{"compound": "La2Bi2Ti3O12", "space_group": "Fmm2", "method": "r2SCAN", "nearest neighbours (Ti–O) [Å]": 1.77, "nearest neighbours (Bi–O) [Å]": 2.19, "nearest neighbours (La–O) [Å]": 2.52}
{"compound": "CaZn13", "space_group": "Fm-3c", "method": "r2SCAN", "highest mode slope [cm-1/GPa]": 5.4, "highest mode Gruneisen parameter": 1.99, "least Gruneisen parameter of modes from 50 cm-1": 1.5, "bulk modulus [GPa]": 87}
{"compound": "MnScAlS4", "space_group": "Imma", "method": "r2SCAN", "energy above hull [meV/atom]": 42, "cohesive energy [eV/atom]": 4.76, "density [g/cm³]": 3.04}
{"compound": "CaSnO3/PbHf0.5Ti0.5O3 on La0.5Y0.5ScO3(001)", "method": "a dielectric-dependent hybrid + SOC", "hole barrier from the first layer into the second [eV]": -1.66, "calculated first layer's gap [eV]": 4.79, "calculated second layer's gap [eV]": 3.26}
{"compound": "Hf3TaC4", "space_group": "I4/mmm", "method": "LDA", "remark": "doubtful: it includes the strain energy of another functional's geometry", "formation energy [eV per atom]": -1.0}
{"compound": "ZnScO2", "space_group": "Immm", "method": "r2SCAN", "net magnetic moment [μB per atom]": 0.0}
{"compound": "thallium tungstate", "space_group": "P-3m1", "system": "electrons", "method": "r2SCAN + SOC", "Seebeck coefficient at 900 K (doping 1e+18 per cm³) [μV/K]": -754, "Seebeck coefficient at 900 K (doping 1e+19 per cm³) [μV/K]": -556, "Seebeck coefficient at 900 K (doping 1e+20 per cm³) [μV/K]": -357, "Seebeck coefficient at 900 K (doping 1e+21 per cm³) [μV/K]": -159}
{"compound": "Sm2Rh3Ge", "space_group": "R-3m", "method": "r2SCAN", "shear modulus [GPa]": 49.7, "Young's modulus [GPa]": 134, "Poisson ratio": 0.34, "density [g/cm³]": 10.4, "hydrostatic bulk modulus [GPa]": 143, "universal anisotropy index": 1.5}
{"compound": "Mg3Pd2Al7", "space_group": "R-3m", "method": "r2SCAN", "width of hyperbolic range [eV]": 0.00, "mean interband ε2 from 800 to 2500 nm": 56}
{"compound": "ZnNiFe4O8", "space_group": "R3m", "method": "r2SCAN+U", "rms displacement at 298 K (Zn, c) [Å]": 0.076, "rms displacement at 298 K (Zn, perpendicular to c) [Å]": 0.073, "rms displacement at 298 K (Ni, c) [Å]": 0.073, "rms displacement at 298 K (Ni, perpendicular to c) [Å]": 0.077, "rms displacement at 298 K (Fe, c) [Å]": 0.071, "rms displacement at 298 K (Fe, perpendicular to c) [Å]": 0.070}
{"compound": "Ba2MgAg4Ge3", "space_group": "P-4m2", "method": "r2SCAN", "permittivity at 633 nm (ε1)": -4.7, "permittivity at 633 nm (ε2)": 13}
{"compound": "Ca3Ag2Zn", "space_group": "Cmmm", "method": "r2SCAN", "resistivity times mean free path along worst axis [×10⁻¹⁶ Ω m²]": 10.9}
{"compound": "La2YMg6", "space_group": "P6/mmm", "method": "r2SCAN", "unscreened plasma energy of free electrons [eV]": 3.47, "least unscreened plasma energy over polarisations [eV]": 2.76, "lowest plasmon [eV]": 11.36, "plasmonic quality −ε1/ε2 at 633 nm": 0.65, "sunlight absorbed by an opaque piece [%]": 33, "daylight through a 10 nm film [%]": 27}
{"compound": "Pt2Ni2Ru3Rh", "space_group": "I4mm", "method": "r2SCAN", "volume [Å³ per atom]": 13}
{"compound": "CdI2-type titanium ditelluride", "method": "r2SCAN+D4, with independent particles", "film's extinction coefficient k at 365 nm": 2.19, "film's refractive index n at 365 nm": 2.74}
{"compound": "ordered In0.5Al0.5F3", "space_group": "R-3", "method": "HSE06", "calculated band gap [eV]": 7.8}